First-principles data

According to r2SCAN, tetragonal YFeBC (P4/nmm) has a resistivity times mean free path along worst axis of 21.5 ×10⁻¹⁶ Ω m² and a spin polarisation of current of 18 %. At the r2SCAN+rVV10 level, orthorhombic BaTiSe3 (Cmc2_1) shows a resistivity times mean free path along worst axis of 435 ×10⁻¹⁶ Ω m². According to r2SCAN, tetragonal TaV2Mo3 (P4/mmm) has a resistivity times mean free path along worst axis of 8.35 ×10⁻¹⁶ Ω m². At the r2SCAN level, CrPt6Cu5 (Immm) shows a resistivity times mean free path along worst axis of 18.3 ×10⁻¹⁶ Ω m². At the r2SCAN level, Rh8PdPt2 (C2/m) shows a resistivity times mean free path along worst axis of 5.52 ×10⁻¹⁶ Ω m². According to r2SCAN, rhombohedral BaLa2Rh (R-3m) has a resistivity times mean free path along worst axis of 49.3 ×10⁻¹⁶ Ω m². According to r2SCAN, tetragonal BaCoRhAs2 (I-4m2) has a resistivity times mean free path along worst axis of 37.7 ×10⁻¹⁶ Ω m². At the r2SCAN level, tetragonal YGa2Sn (P4/mmm) shows a resistivity times mean free path along worst axis of 11.1 ×10⁻¹⁶ Ω m².